Simulation summary

When Nb2SeS (space group Cm) is calculated with r²SCAN, the unit cell volume is 536.8 Å³, the number of atoms in the cell is 32 and the volume per atom is 16.78 Å³.